silver bismuth ruthenium oxide AgBi<sub>2</sub>RuO<sub>8</sub> (Cmmm)
functional: r²SCAN
V<sub>zz</sub> at the Ag nucleus: 7.61 ×10²¹ V/m²
silver electric field gradient (EFG) asymmetry parameter: 0.62
V<sub>zz</sub> at the Bi nucleus: 21.5 ×10²¹ V/m²
bismuth electric field gradient (EFG) asymmetry parameter: 0.35
size of the Bi NMR quadrupolar coupling C<sub>Q</sub>: 219 MHz
highest nuclear quadrupole resonance frequency of bismuth: 36.2 MHz

NiAs-type aluminum phosphide (P6<sub>3</sub>/mmc)
functional: r²SCAN
V<sub>zz</sub> at the Al nucleus: 0.05 ×10²¹ V/m²
aluminum electric field gradient (EFG) asymmetry parameter: 0.00
size of the Al NMR quadrupolar coupling C<sub>Q</sub>: 0.170 MHz
highest nuclear quadrupole resonance frequency of aluminum: 0.051 MHz
V<sub>zz</sub> at the P nucleus: 0.49 ×10²¹ V/m²
phosphorus electric field gradient (EFG) asymmetry parameter: 0.00

BaSrCa4 (F-43m)
functional: r²SCAN
V<sub>zz</sub> at the Ba nucleus: 0.00 ×10²¹ V/m²
V<sub>zz</sub> at the Sr nucleus: 0.00 ×10²¹ V/m²

C<sub>12</sub>H<sub>18</sub>N<sub>4</sub>O<sub>6</sub>U (P-1)
functional: r²SCAN+rVV10
V<sub>zz</sub> at the U nucleus: 108 ×10²¹ V/m²
uranium electric field gradient (EFG) asymmetry parameter: 0.07

Hf<sub>3</sub>PtCu<sub>2</sub> intermetallic (P-3m1)
functional: r²SCAN
V<sub>zz</sub> at the Cu nucleus: 1.07 ×10²¹ V/m²
copper electric field gradient (EFG) asymmetry parameter: 0.00
size of the Cu NMR quadrupolar coupling C<sub>Q</sub>: 5.67 MHz
highest nuclear quadrupole resonance frequency of copper: 2.83 MHz

Sc2TeS2 (Immm)
functional: r²SCAN+rVV10
V<sub>zz</sub> at the S nucleus: 0.50 ×10²¹ V/m²
sulfur electric field gradient (EFG) asymmetry parameter: 0.44
size of the S NMR quadrupolar coupling C<sub>Q</sub>: 0.845 MHz
highest nuclear quadrupole resonance frequency of sulfur: 0.436 MHz

Sc<sub>2</sub>Ag<sub>4</sub>In intermetallic (R-3m)
functional: r²SCAN
V<sub>zz</sub> at the Sc nucleus: 0.31 ×10²¹ V/m²
scandium electric field gradient (EFG) asymmetry parameter: 0.00
size of the Sc NMR quadrupolar coupling C<sub>Q</sub>: 1.64 MHz
highest nuclear quadrupole resonance frequency of scandium: 0.351 MHz
V<sub>zz</sub> at the In nucleus: 9.75 ×10²¹ V/m²
indium electric field gradient (EFG) asymmetry parameter: 0.00

cesium lanthanum mercury telluride CsLaHgTe<sub>3</sub> (Cmcm)
functional: r²SCAN+rVV10
V<sub>zz</sub> at the Cs nucleus: 1.48 ×10²¹ V/m²
cesium electric field gradient (EFG) asymmetry parameter: 0.51
size of the Cs NMR quadrupolar coupling C<sub>Q</sub>: 0.123 MHz
highest nuclear quadrupole resonance frequency of cesium: 0.026 MHz
V<sub>zz</sub> at the La nucleus: 4.29 ×10²¹ V/m²

Cs<sub>2</sub>SrCaBi<sub>2</sub> intermetallic (P-4m2)
functional: r²SCAN+rVV10
V<sub>zz</sub> at the Bi nucleus: -15.1 ×10²¹ V/m²
bismuth electric field gradient (EFG) asymmetry parameter: 0.16
size of the Bi NMR quadrupolar coupling C<sub>Q</sub>: 154 MHz
highest nuclear quadrupole resonance frequency of bismuth: 25.6 MHz

rhodium antimonide Rh<sub>3</sub>Sb (P6<sub>3</sub>/mmc)
functional: r²SCAN
V<sub>zz</sub> at the Rh nucleus: -2.45 ×10²¹ V/m²
rhodium electric field gradient (EFG) asymmetry parameter: 0.65
V<sub>zz</sub> at the Sb nucleus: -4.55 ×10²¹ V/m²
antimony electric field gradient (EFG) asymmetry parameter: 0.00
size of the Sb NMR quadrupolar coupling C<sub>Q</sub>: 59.7 MHz
highest nuclear quadrupole resonance frequency of antimony: 17.9 MHz

sodium yttrium platinum oxide Na<sub>3</sub>Y<sub>3</sub>PtO<sub>8</sub> (R-3m)
functional: r²SCAN
V<sub>zz</sub> at the Na nucleus: -0.71 ×10²¹ V/m²
sodium electric field gradient (EFG) asymmetry parameter: 0.15
size of the Na NMR quadrupolar coupling C<sub>Q</sub>: 1.78 MHz
highest nuclear quadrupole resonance frequency of sodium: 0.892 MHz
V<sub>zz</sub> at the Y nucleus: 12.4 ×10²¹ V/m²
yttrium electric field gradient (EFG) asymmetry parameter: 0.07

Ba<sub>2</sub>CN<sub>2</sub>BrCl (Cm)
functional: r²SCAN+rVV10
V<sub>zz</sub> at the C nucleus: -4.07 ×10²¹ V/m²
carbon electric field gradient (EFG) asymmetry parameter: 0.03
V<sub>zz</sub> at the Br nucleus: 0.31 ×10²¹ V/m²
bromine electric field gradient (EFG) asymmetry parameter: 0.26
size of the Br NMR quadrupolar coupling C<sub>Q</sub>: 2.28 MHz
highest nuclear quadrupole resonance frequency of bromine: 1.15 MHz